DFT results

Within DFT (r2SCAN), orthorhombic CoLa2B10 (space group Pbam) is found to have an elastic constant C44 of 136 GPa, an elastic constant C55 of 134 GPa and an elastic constant C66 of 202 GPa.
monoclinic MgCa5Se6 (space group C2/m) was studied in r²SCAN+rVV10, where its vibrational Helmholtz energy A_vib at 50 K equals 28 meV per atom, its vibrational Helmholtz energy A_vib at 100 K equals 25 meV per atom, its vibrational Helmholtz energy A_vib at 200 K equals 5 meV per atom, its vibrational Helmholtz energy A_vib at 298 K equals -25 meV per atom, its vibrational Helmholtz energy A_vib at 600 K equals -162 meV per atom and its vibrational Helmholtz energy A_vib at 1000 K equals -403 meV per atom.